## BeCdGe2As4 [No. 82], mobile electrons
HSE06 with spin–orbit coupling results
Seebeck coefficient S at room temperature and doping concentration 1e+18 cm⁻³: -363 μV K⁻¹
Seebeck coefficient S at room temperature and doping concentration 1e+19 cm⁻³: -180 μV K⁻¹
Seebeck coefficient S at room temperature and doping concentration 1e+20 cm⁻³: -62 μV K⁻¹

## Ca-Mg-Sn compound CaMgSn [No. 62], mobile electrons
HSE06 with spin–orbit coupling results
Seebeck coefficient S at room temperature and doping concentration 1e+18 cm⁻³: -35 μV K⁻¹
Seebeck coefficient S at room temperature and doping concentration 1e+19 cm⁻³: -41 μV K⁻¹
Seebeck coefficient S at room temperature and doping concentration 1e+20 cm⁻³: -67 μV K⁻¹
Seebeck coefficient S at room temperature and doping concentration 1e+21 cm⁻³: -44 μV K⁻¹

## zirconium nickel arsenide Zr2NiAs2 [No. 194], mobile electrons
HSE06 with spin–orbit coupling results
Seebeck coefficient S at room temperature and doping concentration 1e+18 cm⁻³: -13 μV K⁻¹
Seebeck coefficient S at room temperature and doping concentration 1e+19 cm⁻³: -13 μV K⁻¹
Seebeck coefficient S at room temperature and doping concentration 1e+20 cm⁻³: -13 μV K⁻¹
Seebeck coefficient S at room temperature and doping concentration 1e+21 cm⁻³: -18 μV K⁻¹

## CaTe2O5 [No. 14], mobile electrons
HSE06 with spin–orbit coupling results
Seebeck coefficient S at room temperature and doping concentration 1e+18 cm⁻³: -493 μV K⁻¹
Seebeck coefficient S at room temperature and doping concentration 1e+19 cm⁻³: -297 μV K⁻¹
Seebeck coefficient S at room temperature and doping concentration 1e+20 cm⁻³: -124 μV K⁻¹
Seebeck coefficient S at room temperature and doping concentration 1e+21 cm⁻³: -36 μV K⁻¹

## Au2SbS2 [No. 12], mobile electrons
HSE06 with spin–orbit coupling results
Seebeck coefficient S at room temperature and doping concentration 1e+18 cm⁻³: -484 μV K⁻¹
Seebeck coefficient S at room temperature and doping concentration 1e+19 cm⁻³: -286 μV K⁻¹
Seebeck coefficient S at room temperature and doping concentration 1e+20 cm⁻³: -98 μV K⁻¹

## ZnH2Se2O8 [No. 14], hole-type charge carriers
HSE06 with spin–orbit coupling results
remark: The holes are so heavy that they may hop rather than move in bands, which the calculation assumes
Seebeck coefficient S at room temperature and doping concentration 1e+18 cm⁻³: 721 μV K⁻¹
Seebeck coefficient S at room temperature and doping concentration 1e+19 cm⁻³: 523 μV K⁻¹
Seebeck coefficient S at room temperature and doping concentration 1e+20 cm⁻³: 327 μV K⁻¹
Seebeck coefficient S at room temperature and doping concentration 1e+21 cm⁻³: 148 μV K⁻¹

## tetradymite-type Sb2Te2Se [R-3m], electrons
HSE06 with spin–orbit coupling results
Seebeck coefficient S at room temperature and doping concentration 1e+18 cm⁻³: -148 μV K⁻¹
Seebeck coefficient S at room temperature and doping concentration 1e+19 cm⁻³: -84 μV K⁻¹
Seebeck coefficient S at room temperature and doping concentration 1e+20 cm⁻³: -47 μV K⁻¹

## L12 ScAl3, mobile electrons
HSE06 with spin–orbit coupling results
Seebeck coefficient S at room temperature and doping concentration 1e+18 cm⁻³: 1 μV K⁻¹
Seebeck coefficient S at room temperature and doping concentration 1e+19 cm⁻³: 1 μV K⁻¹
Seebeck coefficient S at room temperature and doping concentration 1e+20 cm⁻³: 1 μV K⁻¹
Seebeck coefficient S at room temperature and doping concentration 1e+21 cm⁻³: 1 μV K⁻¹

## yttrium molybdenum oxide Y6MoO12 [No. 148], hole-type charge carriers
r²SCAN with spin–orbit coupling results
Seebeck coefficient S at room temperature and doping concentration 1e+18 cm⁻³: 768 μV K⁻¹
Seebeck coefficient S at room temperature and doping concentration 1e+19 cm⁻³: 569 μV K⁻¹
Seebeck coefficient S at room temperature and doping concentration 1e+20 cm⁻³: 372 μV K⁻¹
Seebeck coefficient S at room temperature and doping concentration 1e+21 cm⁻³: 178 μV K⁻¹

## LaInTe2 [Amm2], electrons
HSE06 with spin–orbit coupling results
Seebeck coefficient S at room temperature and doping concentration 1e+18 cm⁻³: -426 μV K⁻¹
Seebeck coefficient S at room temperature and doping concentration 1e+19 cm⁻³: -231 μV K⁻¹
Seebeck coefficient S at room temperature and doping concentration 1e+20 cm⁻³: -78 μV K⁻¹
Seebeck coefficient S at room temperature and doping concentration 1e+21 cm⁻³: -32 μV K⁻¹

## Ag3BiS3 [R3c], holes
r²SCAN with spin–orbit coupling results
remark: The undoped crystal's own electrons and holes change the coefficient by 10 μV/K or more up to 10¹⁸ per cm³ at 900 K, and the second set's often at heavier doping and lower temperature too. Those values hang on the gap, and on giving electrons and holes the same relaxation time. r2SCAN usually makes a gap too narrow. HSE06 gives these bands a gap of 1.28 eV
Seebeck coefficient S at room temperature and doping concentration 1e+18 cm⁻³: 410 μV K⁻¹
Seebeck coefficient S at room temperature and doping concentration 1e+19 cm⁻³: 219 μV K⁻¹
Seebeck coefficient S at room temperature and doping concentration 1e+20 cm⁻³: 73 μV K⁻¹

## Ca(N3)2 [Fddd], holes
HSE06 with spin–orbit coupling results
Seebeck coefficient S at room temperature and doping concentration 1e+18 cm⁻³: 814 μV K⁻¹
Seebeck coefficient S at room temperature and doping concentration 1e+19 cm⁻³: 615 μV K⁻¹
Seebeck coefficient S at room temperature and doping concentration 1e+20 cm⁻³: 417 μV K⁻¹
Seebeck coefficient S at room temperature and doping concentration 1e+21 cm⁻³: 215 μV K⁻¹

## zinc-blende InAs [No. 216], mobile electrons
HSE06 with spin–orbit coupling results
Seebeck coefficient S at room temperature and doping concentration 1e+18 cm⁻³: -87 μV K⁻¹
Seebeck coefficient S at room temperature and doping concentration 1e+19 cm⁻³: -31 μV K⁻¹

## cubic CsSnCl3 [Pm-3m], holes
HSE06 with spin–orbit coupling results
Seebeck coefficient S at room temperature and doping concentration 1e+18 cm⁻³: 197 μV K⁻¹
Seebeck coefficient S at room temperature and doping concentration 1e+19 cm⁻³: 65 μV K⁻¹

## Ti(SeO3)2 [P21/c], holes
HSE06 with spin–orbit coupling results
Seebeck coefficient S at room temperature and doping concentration 1e+18 cm⁻³: 734 μV K⁻¹
Seebeck coefficient S at room temperature and doping concentration 1e+19 cm⁻³: 536 μV K⁻¹
Seebeck coefficient S at room temperature and doping concentration 1e+20 cm⁻³: 342 μV K⁻¹
Seebeck coefficient S at room temperature and doping concentration 1e+21 cm⁻³: 171 μV K⁻¹

## NaEr(PO4)F [No. 12], hole-type charge carriers
hybrid DFT (HSE06) results
remark: The holes are so heavy that they may hop rather than move in bands, which the calculation assumes
Seebeck coefficient S at room temperature and doping concentration 1e+18 cm⁻³: 806 μV K⁻¹
Seebeck coefficient S at room temperature and doping concentration 1e+19 cm⁻³: 608 μV K⁻¹
Seebeck coefficient S at room temperature and doping concentration 1e+20 cm⁻³: 410 μV K⁻¹
Seebeck coefficient S at room temperature and doping concentration 1e+21 cm⁻³: 216 μV K⁻¹

## CsSb(PO4)2 [P-3], electrons
r²SCAN with spin–orbit coupling results
Seebeck coefficient S at room temperature and doping concentration 1e+18 cm⁻³: -507 μV K⁻¹
Seebeck coefficient S at room temperature and doping concentration 1e+19 cm⁻³: -312 μV K⁻¹
Seebeck coefficient S at room temperature and doping concentration 1e+20 cm⁻³: -138 μV K⁻¹
Seebeck coefficient S at room temperature and doping concentration 1e+21 cm⁻³: -27 μV K⁻¹

## lanthanum scandium oxide LaScO3 [No. 167], hole-type charge carriers
r²SCAN with spin–orbit coupling results
Seebeck coefficient S at room temperature and doping concentration 1e+18 cm⁻³: 497 μV K⁻¹
Seebeck coefficient S at room temperature and doping concentration 1e+19 cm⁻³: 302 μV K⁻¹
Seebeck coefficient S at room temperature and doping concentration 1e+20 cm⁻³: 136 μV K⁻¹
Seebeck coefficient S at room temperature and doping concentration 1e+21 cm⁻³: 102 μV K⁻¹

## AgC3N2H6S [No. 2], hole-type charge carriers
HSE06 with spin–orbit coupling results
Seebeck coefficient S at room temperature and doping concentration 1e+18 cm⁻³: 708 μV K⁻¹
Seebeck coefficient S at room temperature and doping concentration 1e+19 cm⁻³: 510 μV K⁻¹
Seebeck coefficient S at room temperature and doping concentration 1e+20 cm⁻³: 313 μV K⁻¹
Seebeck coefficient S at room temperature and doping concentration 1e+21 cm⁻³: 129 μV K⁻¹

## Pd2Sb [Cmc21], holes
HSE06 with spin–orbit coupling results
Seebeck coefficient S at room temperature and doping concentration 1e+18 cm⁻³: -4 μV K⁻¹
Seebeck coefficient S at room temperature and doping concentration 1e+19 cm⁻³: -4 μV K⁻¹
Seebeck coefficient S at room temperature and doping concentration 1e+20 cm⁻³: -4 μV K⁻¹
Seebeck coefficient S at room temperature and doping concentration 1e+21 cm⁻³: -1 μV K⁻¹

## Ge8Te7Se [No. 160], mobile electrons
HSE06 with spin–orbit coupling results
Seebeck coefficient S at room temperature and doping concentration 1e+18 cm⁻³: -319 μV K⁻¹
Seebeck coefficient S at room temperature and doping concentration 1e+19 cm⁻³: -148 μV K⁻¹
Seebeck coefficient S at room temperature and doping concentration 1e+20 cm⁻³: -79 μV K⁻¹
Seebeck coefficient S at room temperature and doping concentration 1e+21 cm⁻³: -51 μV K⁻¹

## copper magnesium indium sulfide CuMg2InS4 [No. 121], hole-type charge carriers
r²SCAN with spin–orbit coupling results
Seebeck coefficient S at room temperature and doping concentration 1e+18 cm⁻³: 729 μV K⁻¹
Seebeck coefficient S at room temperature and doping concentration 1e+19 cm⁻³: 531 μV K⁻¹
Seebeck coefficient S at room temperature and doping concentration 1e+20 cm⁻³: 337 μV K⁻¹
Seebeck coefficient S at room temperature and doping concentration 1e+21 cm⁻³: 163 μV K⁻¹

## Rb2TeSe2 [No. 36], mobile electrons
r²SCAN with spin–orbit coupling results
remark: The undoped crystal's own electrons and holes change the coefficient by 10 μV/K or more up to 10¹⁸ per cm³ at 900 K, and the second set's often at heavier doping and lower temperature too. Those values hang on the gap, and on giving electrons and holes the same relaxation time. r2SCAN usually makes a gap too narrow. HSE06 gives these bands a gap of 1.41 eV
Seebeck coefficient S at room temperature and doping concentration 1e+18 cm⁻³: -521 μV K⁻¹
Seebeck coefficient S at room temperature and doping concentration 1e+19 cm⁻³: -323 μV K⁻¹
Seebeck coefficient S at room temperature and doping concentration 1e+20 cm⁻³: -134 μV K⁻¹
Seebeck coefficient S at room temperature and doping concentration 1e+21 cm⁻³: -23 μV K⁻¹

## erbium chloride ErCl3 [No. 12], mobile electrons
r²SCAN with spin–orbit coupling results
Seebeck coefficient S at room temperature and doping concentration 1e+18 cm⁻³: -611 μV K⁻¹
Seebeck coefficient S at room temperature and doping concentration 1e+19 cm⁻³: -415 μV K⁻¹
Seebeck coefficient S at room temperature and doping concentration 1e+20 cm⁻³: -235 μV K⁻¹
Seebeck coefficient S at room temperature and doping concentration 1e+21 cm⁻³: -88 μV K⁻¹

## Mg2CdSeS2 [No. 36], hole-type charge carriers
HSE06 with spin–orbit coupling results
Seebeck coefficient S at room temperature and doping concentration 1e+18 cm⁻³: 615 μV K⁻¹
Seebeck coefficient S at room temperature and doping concentration 1e+19 cm⁻³: 418 μV K⁻¹
Seebeck coefficient S at room temperature and doping concentration 1e+20 cm⁻³: 226 μV K⁻¹
Seebeck coefficient S at room temperature and doping concentration 1e+21 cm⁻³: 79 μV K⁻¹

## CdZn4Te4S [Imm2], electrons
HSE06 with spin–orbit coupling results
Seebeck coefficient S at room temperature and doping concentration 1e+18 cm⁻³: -238 μV K⁻¹
Seebeck coefficient S at room temperature and doping concentration 1e+19 cm⁻³: -85 μV K⁻¹
Seebeck coefficient S at room temperature and doping concentration 1e+20 cm⁻³: -24 μV K⁻¹

## Ba2Ti6O11N2 [No. 8], hole-type charge carriers
HSE06 with spin–orbit coupling results
Seebeck coefficient S at room temperature and doping concentration 1e+18 cm⁻³: 694 μV K⁻¹
Seebeck coefficient S at room temperature and doping concentration 1e+19 cm⁻³: 496 μV K⁻¹
Seebeck coefficient S at room temperature and doping concentration 1e+20 cm⁻³: 296 μV K⁻¹
Seebeck coefficient S at room temperature and doping concentration 1e+21 cm⁻³: 91 μV K⁻¹

## Mg2PtSi [P63/mmc], electrons
r²SCAN with spin–orbit coupling results
remark: The undoped crystal's own electrons and holes change the coefficient by 10 μV/K or more up to 10²¹ per cm³ at 300 K, up to 10²¹ at 600 K and up to 10²¹ at 900 K, and the second set's often at heavier doping and lower temperature too. Those values, of which some even have their sign reversed, hang on the overlap, and on giving electrons and holes the same relaxation time
Seebeck coefficient S at room temperature and doping concentration 1e+18 cm⁻³: 1 μV K⁻¹
Seebeck coefficient S at room temperature and doping concentration 1e+19 cm⁻³: 1 μV K⁻¹
Seebeck coefficient S at room temperature and doping concentration 1e+20 cm⁻³: 1 μV K⁻¹

## AgAuIn2O4 [P-6m2], electrons
HSE06 with spin–orbit coupling results
Seebeck coefficient S at room temperature and doping concentration 1e+18 cm⁻³: -370 μV K⁻¹
Seebeck coefficient S at room temperature and doping concentration 1e+19 cm⁻³: -183 μV K⁻¹
Seebeck coefficient S at room temperature and doping concentration 1e+20 cm⁻³: -54 μV K⁻¹

## NaLaMgWO6 [C2/m], electrons
r²SCAN with spin–orbit coupling results
Seebeck coefficient S at room temperature and doping concentration 1e+18 cm⁻³: -601 μV K⁻¹
Seebeck coefficient S at room temperature and doping concentration 1e+19 cm⁻³: -403 μV K⁻¹
Seebeck coefficient S at room temperature and doping concentration 1e+20 cm⁻³: -208 μV K⁻¹
Seebeck coefficient S at room temperature and doping concentration 1e+21 cm⁻³: -47 μV K⁻¹

## Ba2OI2 [No. 72], hole-type charge carriers
HSE06 with spin–orbit coupling results
Seebeck coefficient S at room temperature and doping concentration 1e+18 cm⁻³: 497 μV K⁻¹
Seebeck coefficient S at room temperature and doping concentration 1e+19 cm⁻³: 303 μV K⁻¹
Seebeck coefficient S at room temperature and doping concentration 1e+20 cm⁻³: 141 μV K⁻¹
Seebeck coefficient S at room temperature and doping concentration 1e+21 cm⁻³: 66 μV K⁻¹

## Be2SnSiAs4 [No. 82], mobile electrons
r²SCAN with spin–orbit coupling results
remark: The undoped crystal's own electrons and holes change the coefficient by 10 μV/K or more up to 10¹⁸ per cm³ at 900 K, and the second set's often at heavier doping and lower temperature too. Those values hang on the gap, and on giving electrons and holes the same relaxation time. r2SCAN usually makes a gap too narrow. HSE06 gives these bands a gap of 1.20 eV
Seebeck coefficient S at room temperature and doping concentration 1e+18 cm⁻³: -356 μV K⁻¹
Seebeck coefficient S at room temperature and doping concentration 1e+19 cm⁻³: -172 μV K⁻¹
Seebeck coefficient S at room temperature and doping concentration 1e+20 cm⁻³: -59 μV K⁻¹